Formula & Symmetry & Method & Remark & Result \\
\hline
magnesium orthogermanate & Fddd, No. 70 & DFT-r2SCAN & has imaginary modes & most imaginary phonon frequency -52 cm-1; highest phonon frequency 842 cm-1; highest longitudinal phonon frequency at gamma 834 cm-1 \\
trigonal barium palladium platinum oxide Ba₂PdPtO₆ & #164 & DFT-r2SCAN & has imaginary modes & most imaginary phonon frequency -54 cm-1; highest phonon frequency 606 cm-1 \\
Zn$_{2}$SnF$_{6}$ & P-31m, No. 162 & DFT-r2SCAN & has imaginary modes & most imaginary phonon frequency -32 cm-1; highest phonon frequency 441 cm-1; highest longitudinal phonon frequency at gamma 440 cm-1 \\
Ga$_{2}$AsS$_{4}$ & P4/nnc, No. 126 & DFT-r2SCAN & has imaginary modes & most imaginary phonon frequency -32 cm-1; highest phonon frequency 407 cm-1 \\